According to DFT (r2SCAN), Si: the Si(001) surface with 1 C, 3 O and 2 H added, structure c2b8c0 has an energy from the start of -6.13 eV.
According to PBEsol, BN: monolayer hexagonal BN with 1 O added, and 2 B and 1 N removed, structure 7796fd has an energy from the start of -1.41 eV.
At the DFT (r2SCAN) level, AlN: AlN with 5 N added, in charge state +2, structure 628b85 shows an energy from the start of -0.16 eV.